DyNiSb in F-43m, at 600 K by r2SCAN => phononic part of the thermal conductivity 4.4 W/m-K, lattice thermal conductivity without isotope scattering 4.4 W/m-K, lattice thermal conductivity at a grain size of 100 nm 3.5 W/m-K, lattice contribution to the thermal diffusivity 2.2 mm²/s, isochoric heat capacity per unit volume 1.96 MJ/(m³ K), heat-capacity-weighted anharmonic phonon linewidth as a percentage of frequency 2.4
GaIn₂Sr in #38 by r2SCAN (remark: elastically unstable) => calculated density 6.03 g/cm^3
InPdAgO₄ in #74 by r2SCAN => electric field gradient V_zz at Ag 4.91 ×10²¹ V/m², (V_xx − V_yy)/V_zz at the Ag site 0.28, electric field gradient V_zz at In -12.6 ×10²¹ V/m², (V_xx − V_yy)/V_zz at the In site 0.78, In quadrupolar coupling magnitude 235 MHz, highest ν_NQR(In) 37.2 MHz
Cd₂MgSTe₂ in #156 by HSE06 => cell volume per atom 31.0 Å3/atom
PdKSe₂ in #166 by r2SCAN => shear modulus μ 11 GPa, Young's modulus 30 GPa
PtCaSr₃O₆ in #167, at 600 K by r2SCAN => median mean free path of heat-carrying phonons 11 nm, median speed of heat-carrying phonons 2.9 km s⁻¹, median lifetime of heat-carrying phonons 3.4 ps
Zn₃CuIr₂ in #65 by r2SCAN => electronic density of states N(E_F) with SO coupling 0.16 per eV per atom, E_coh (SOC) 3.72 eV per atom
Al₃Ge in #221 by r2SCAN+D3(BJ) => E_form 0.16 eV per atom
ZnRuBa₂N in #123 by r2SCAN+rVV10 => second-order elastic constant C11 105 GPa, second-order elastic constant C12 14.0 GPa, second-order elastic constant C13 26.9 GPa, second-order elastic constant C33 278 GPa, second-order elastic constant C44 21.4 GPa, second-order elastic constant C66 10.7 GPa
Cs2MnBr4 in Pnma by r2SCAN+U+rVV10 => electron DOS effective mass 0.45 m_0, electron effective density of states (Nc) at room temperature 7.6e+18 per cm³, separation between the lowest conduction band and the next one of the same spin 0.20 eV, hole mass 1.6 m_0, density of states effective mass of holes 3.7 m_0, effective density of states in the valence band at room temperature 1.8e+20 per cm³
KTO in #221 by HSE06 => magnetic moment per atom 0.00 μ_B/atom
ordered Rb₀.₂₅Li₀.₇₅HgBr₃ in #155 by r2SCAN+rVV10 => E_form -0.96 eV per atom
Hf3InC2 in P63/mmc by r2SCAN => Bader volume averaged over Hf sites 13.1 Å3, Bader volume averaged over In sites 27.8 Å3, Bader volume averaged over C sites 14.1 Å3
ordered LiTa₀.₂₅Nb₀.₇₅O₃ in #146 by r2SCAN (remark: signs depend on the cell's orientation) => 33 component of the linear electro-optic tensor r 26.6 pm/V, 51 component of the linear electro-optic tensor r 16.1 pm/V, 13 component of the linear electro-optic tensor r 9.06 pm/V, 22 component of the linear electro-optic tensor r -4.78 pm/V, 11 component of the linear electro-optic tensor r 0.25 pm/V, 41 component of the linear electro-optic tensor r 0.00 pm/V
SnH₂I₂ in #12 by r2SCAN+rVV10 => cell volume per atom 32.1 Å3/atom
Ru₃MgLa₂Sr₂O₁₂ in #14 by r2SCAN => electronic density of states at the Fermi level N(E_F) 0.14 per eV per atom
Mo₂CrLiO₈ in #2 by r2SCAN+U => Mo a-axis RMS displacement at 298 K 0.080 Å, rms vibrational amplitude of Mo in the b direction at 298 K 0.075 Å, rms thermal displacement of Mo atoms parallel to c at 298 K 0.097 Å, O a-axis RMS displacement at 298 K 0.105 Å, rms vibrational amplitude of O in the b direction at 298 K 0.111 Å, rms thermal displacement of O atoms parallel to c at 298 K 0.117 Å
BaSiO3 in C2/c, at 600 K by r2SCAN => lattice contribution to the thermal conductivity parallel to a 1.4 W/m-K, phonon thermal conductivity along b 1.4 W/m-K, c-axis lattice thermal conductivity 1.6 W/m-K
BeAg2SnTe2Se2 in C2 by PBEsol => highest zone-center phonon frequency of the computed cell 470.4 cm^-1, alloy formation enthalpy from the I4̄ parent compounds BeAg₂SnSe₄ and BeAg₂SnTe₄ 12.80 meV atom⁻¹
LiNaKAsS₄ in #82 by LDA => harmonic mean of the directional hole effective masses 1.528 m_0, VRH shear modulus G 13.28 GPa, polycrystalline Young's modulus (Hill) 34.84 GPa, highest zone-center phonon frequency of the computed cell 418.5 cm^-1, alloy formation enthalpy from the I4̄2m parent compounds KNa₂AsS₄ and KLi₂AsS₄ -12.37 meV atom⁻¹, Poisson's ratio from the Hill-averaged bulk and shear moduli 0.311
AlInMgS₄ in #82 by HSE06 => calculated bandgap 3.63 eV
amorphous germanium-phosphorus-tellurium (39 at.% Ge, 5 at.% P and 56 at.% Te) by r2SCAN+rVV10 (remark: a learned potential made the glass; its conductivities tend to be high) => glass-limit thermal conductivity at room temperature from Cahill's formula 0.30 W/m-K, high-temperature limit of the Cahill-Pohl minimum thermal conductivity 0.31 W/m-K, longitudinal sound speed c_L 2.59 km s⁻¹, shear wave speed 1.43 km s⁻¹
I41md TaAs(103) on F-43m ZnSe(110) by r2SCAN+rVV10 (remark: this method failed a lab check: work of separation) => work of separation (WoS) 0.428 J m-2
TaCu₃Se₂S₂ in #35 by r2SCAN (remark: without LO-TO splitting) => highest phonon wavenumber at q = 0 (without LO–TO splitting) 411 cm^-1
Al₃Rh₂Ir in #123, V_Ir⁰ center, 24-atom cell by optB88-vdW => D(E) averaged from about 0.4 eV below to about 0.4 eV above E_F 0.309 states/eV per atom
NaK2F3 in I4/mmm by PBEsol (remark: without LO-TO splitting) => highest phonon wavenumber at q = 0 (without LO–TO splitting) 304 cm^-1
ZnSiAsP in #9, Li_Zn center, in the growth that favours it most by r2SCAN with HSE06 band edges => formation energy in the 0 charge state with the Fermi level at the valence band maximum 1.20 eV, formation energy in the -1 charge state with the Fermi level at the valence band maximum 1.23 eV
C10H10F6N2Ti in Ibam by r2SCAN+rVV10 => hole effective mass along the a axis 15 m_0
Mo3B2 in P4/mbm by PBEsol with the coupling to phonons => Sommerfeld constant γ 9.01 mJ/(mol K²)
Cs4ReO5 in I4 by r2SCAN+rVV10 => calculated bandgap 0.78 eV
MgRuP in P4/nmm by r2SCAN => electric field gradient V_zz at Mg -1.78 ×10²¹ V/m², (V_xx − V_yy)/V_zz at the Mg site 0.00, Mg quadrupolar coupling magnitude 8.58 MHz, highest ν_NQR(Mg) 2.57 MHz, electric field gradient V_zz at Ru 2.13 ×10²¹ V/m², (V_xx − V_yy)/V_zz at the Ru site 0.00
Ruddlesden–Popper FeSr₂O₃F by r2SCAN+U and HSE06 => frequency of the strongest IR mode 326 cm^-1, absolute infrared intensity of the most intense band 1669 km/mol, sum of IR intensities 4483 km/mol, highest LO frequency of the IR-active modes 677 cm^-1